Calculated properties

CaMgAgGe$_{2}$ (space group I$\bar{4}$m2) was studied in r2SCAN meta-GGA, where its V$_{zz}$(Ca) equals 0.62 ×10²¹ V/m², its Ca quadrupolar asymmetry parameter η$_{Q}$ equals 0.00, its Ca quadrupolar coupling constant C$_{Q}$ (absolute value) equals 0.608 MHz, its highest nuclear quadrupole resonance frequency of calcium equals 0.130 MHz, its V$_{zz}$(Mg) equals -0.84 ×10²¹ V/m² and its Mg quadrupolar asymmetry parameter η$_{Q}$ equals 0.00.

rhombohedral K3CeBi3S8 (space group #166) was studied in r²SCAN+rVV10, where its V$_{zz}$(K) equals -1.48 ×10²¹ V/m², its K quadrupolar asymmetry parameter η$_{Q}$ equals 0.24, its K quadrupolar coupling constant C$_{Q}$ (absolute value) equals 2.16 MHz, its highest nuclear quadrupole resonance frequency of potassium equals 1.09 MHz, its V$_{zz}$(Ce) equals 6.29 ×10²¹ V/m² and its Ce quadrupolar asymmetry parameter η$_{Q}$ equals 0.00.

Within r²SCAN+rVV10, Li2TlSbCl6 (space group R-3) is found to have a V$_{zz}$(Li) of 0.00 ×10²¹ V/m², a V$_{zz}$(Tl) of -9.46 ×10²¹ V/m², a Tl quadrupolar asymmetry parameter η$_{Q}$ of 0.00, a V$_{zz}$(Sb) of 1.56 ×10²¹ V/m², a Sb quadrupolar asymmetry parameter η$_{Q}$ of 0.00 and a Sb quadrupolar coupling constant C$_{Q}$ (absolute value) of 20.4 MHz.

Rb$_{3}$BaPu$_{2}$O$_{9}$ (space group Cm) was studied in r²SCAN+U, where its V$_{zz}$(Ba) equals -7.14 ×10²¹ V/m², its Ba quadrupolar asymmetry parameter η$_{Q}$ equals 0.02, its Ba quadrupolar coupling constant C$_{Q}$ (absolute value) equals 40.8 MHz and its highest nuclear quadrupole resonance frequency of barium equals 20.4 MHz.

Within r²SCAN+rVV10, SnTa$_{2}$Te$_{4}$ (space group P2$_{1}$/c) is found to have a V$_{zz}$(Sn) of -35.7 ×10²¹ V/m² and a Sn quadrupolar asymmetry parameter η$_{Q}$ of 0.73.

NiIr$_{2}$Zn$_{4}$ (space group I4/mmm) was studied in r2SCAN meta-GGA, where its V$_{zz}$(Ni) equals -2.06 ×10²¹ V/m², its Ni quadrupolar asymmetry parameter η$_{Q}$ equals 0.00, its Ni quadrupolar coupling constant C$_{Q}$ (absolute value) equals 8.08 MHz, its highest nuclear quadrupole resonance frequency of nickel equals 4.04 MHz, its V$_{zz}$(Zn) equals 9.33 ×10²¹ V/m² and its Zn quadrupolar asymmetry parameter η$_{Q}$ equals 0.46.

Within r2SCAN meta-GGA, Ba$_{4}$(HF$_{2}$)(PF$_{6}$)$_{3}$F$_{4}$ (space group P$\bar{1}$) is found to have a V$_{zz}$(H) of 0.81 ×10²¹ V/m², a H quadrupolar asymmetry parameter η$_{Q}$ of 0.15, a H quadrupolar coupling constant C$_{Q}$ (absolute value) of 0.056 MHz and a highest nuclear quadrupole resonance frequency of hydrogen of 0.044 MHz.

Within r2SCAN meta-GGA, Ta$_{2}$Ni$_{3}$S$_{8}$ (space group Pbam) is found to have a V$_{zz}$(Ta) of -16.5 ×10²¹ V/m², a Ta quadrupolar asymmetry parameter η$_{Q}$ of 0.21, a Ta quadrupolar coupling constant C$_{Q}$ (absolute value) of 1267 MHz and a highest nuclear quadrupole resonance frequency of tantalum of 270 MHz.